Simulation summary

* tetragonal CrPt$_4$RhP (chromium platinum rhodium phosphide) in P4/mmm, tetragonal: PBEsol+SOC (remark: another spin order may be lower) net magnetic moment 2.50 μB per formula unit
* tetragonal intermetallic TaNbCrFe in P4mm, tetragonal: DFT-r2SCAN net magnetic moment 1.06 μB/formula unit
* VO2 in I4/mmm: MS2 (remark: other calculations of this phase find no net moment) magnetic moment 1.00 μB/formula unit
* Nb2CrFe in P4/mmm: DFT-PBE total spin moment 0.30 μB/formula unit
* orthorhombic TiIrF$_5$ (titanium iridium fluoride) in Amm2, orthorhombic: r2SCAN+U (remark: the magnetic order is undecided) net moment 0.12 μB/formula unit
* tetragonal SrB$_2$C$_2$ in I4/mcm, tetragonal: r2SCAN+rVV10 total magnetic moment 0.00 μB/formula unit
* rhombohedral LiFeZrSnO$_6$ in R3, rhombohedral: r2SCAN0 (remark: not the ground state) net magnetic moment 5.0 μB/formula unit
* Hg2MnTe3 in P3m1: r2SCAN+rVV10 net magnetic moment 0.00 μB per formula unit
* monoclinic Sr$_2$Hf$_3$N$_5$ (strontium hafnium nitride) in P2$_1$/m, monoclinic: DFT-r2SCAN net magnetic moment per formula unit 0.00 μB
* orthorhombic VW$_3$O$_8$ (vanadium tungsten oxide) in Immm, orthorhombic: DFT-r2SCAN (remark: another spin order may be lower) magnetic moment 0.82 μB/formula unit
* monoclinic CrSb$_3$Se$_4$S$_4$ in C2/m, monoclinic: DFT-HSE06 (remark: another spin order may be lower) net magnetic moment per formula unit 2.6 μB
* cubic intermetallic CrFeCoCu in F$\bar{4}$3m, cubic: DFT-r2SCAN (remark: another spin order may be lower) total spin moment per formula unit 7.48 μB
* orthorhombic Cr$_3$CP in Cmcm, orthorhombic: DFT-PBEsol (remark: doubtful) magnetic moment per formula unit 0.48 μB
* cubic V$_4$SiTe$_4$S$_4$ in F$\bar{4}$3m, cubic: DFT-r2SCAN (remark: the magnetic order is undecided) magnetic moment per formula unit 0.00 μB
* tetragonal intermetallic KHgBi in P4/nmm, tetragonal: r2SCAN+rVV10 magnetic moment 0.00 μB/formula unit
* fergusonite lanthanum niobate: DFT-r2SCAN total magnetic moment 0.00 μB/formula unit
* trigonal Ca$_5$SnTe$_6$ (calcium tin telluride) in P$\bar{3}$m1, trigonal: HSE06+D3 magnetic moment 0.00 μB/formula unit
* β-BiI in C2/m: r2SCAN+rVV10 magnetic moment 0.00 μB/formula unit
* monoclinic In$_2$CrN$_3$ (indium chromium nitride) in C2/m, monoclinic: PBEsol+SOC total magnetic moment 0.00 μB per formula unit
* orthorhombic intermetallic GdFeNi in Imma, orthorhombic: DFT-r2SCAN net moment per formula unit 4.94 μB
* monoclinic BiNb$_3$O$_9$ (bismuth niobium oxide) in P2$_1$/m, monoclinic: DFT-r2SCAN net magnetic moment per formula unit 0.00 μB
* CuCr2O3 in C2/m: DFT-r2SCAN (remark: another spin order may be lower) total magnetic moment per formula unit 0.99 μB
* FeTl3 in P42/mnm: DFT (LDA) (remark: another spin order may be lower) total magnetic moment per formula unit 2.47 μB
* chalcopyrite lithium gallium telluride in I$\bar{4}$2d, tetragonal: r2SCAN+D4 total spin moment 0.00 μB per formula unit